| compound | space group | theory | average static dielectric constant | mean polar optical phonon energy [meV] | average phonon energy ⟨ħω⟩ [meV] |
|---|---|---|---|---|---|
| ordered Sn₀.₂₅Ge₀.₇₅O₂ | Immm | r2SCAN | 14.0 | 78 | 54 |